Simulation summary

formula & space group & case & functional & result \\
\hline
rock-salt SrS & Fm-3m, no. 225 & Sr vacancy defect & r²SCAN+rVV10 with HSE06 band edges & zero-phonon line energy E_ZPL for capture of an electron by the defect with charge -1 2.31 eV; Franck-Condon shift dFC for capture of an electron by a center of charge -1 0.51 eV; average phonon energy for electron capture in charge state -1 24 meV; Huang–Rhys factor S (lower bound, electron capture, q = -1) 21.4; classical electron capture barrier for charge state -1 1.58 eV; peak photon energy emitted if electron capture by the -1 charge state is radiative 1.80 eV \\
Li2YUF8 & I-4, no. 82 & - & r²SCAN+U & EFG Vzz (Y) -2.55 ×10²¹ V/m²; EFG asymmetry (Y) 0.00 \\
ordered Cs0.5Rb0.5N3 & I422, no. 97 & - & r²SCAN & ΔHf -0.18 eV/atom \\
La4CICl4 & C2/m, no. 12 & - & HSE & calculated band gap 0.00 eV \\
YInWO6 & P42nm & - & r²SCAN & band-gap shift per unit pressure 14.5 meV/GPa; calculated change in band gap per unit volumetric strain -2.63 eV; calculated V(∂Eg^dir/∂V) -2.63 eV; K 181 GPa \\
Cs2CrBr6 & Fm-3m, no. 225 & - & r²SCAN+U+rVV10 & ΔHf -1.36 eV/atom \\
CaPdZn & P-62m, no. 189 & - & r²SCAN & mean atoms-in-molecules (AIM) charge on Ca 1.35 e; mean atoms-in-molecules (AIM) charge on Pd -1.26 e; mean atoms-in-molecules (AIM) charge on Zn -0.09 e \\
LiC2O2 & C2/m, no. 12 & O vacancy defect, 4h site at (0, 0.26, 0.5), under the most favorable growth conditions for the defect & r²SCAN with HSE06 band edges & E_form at the VBM (q = 0) 2.43 eV \\
Sr2Ni2GaGe & P4mm, no. 99 & - & r²SCAN & lowest Γ-point phonon frequency excluding acoustic modes (imaginary reported as negative) 37.88 cm-1 \\
Tl2Ba2O5 & Pnma & - & r²SCAN & bulk elastic modulus 79 GPa \\
Ti2Al (11-24) & P63/mmc, no. 194 & - & r²SCAN & WF 3.92 eV \\
Ti2VPt & P42/mmc, no. 131 & - & r²SCAN & C11 295 GPa; C12 93.3 GPa; C13 93.5 GPa; C33 314 GPa; C44 75.2 GPa; C66 75.7 GPa \\